[r2SCAN+D4] CdB21N21 in P3: density = 2.09 g/cm³, energy above competing phases = 38 meV/atom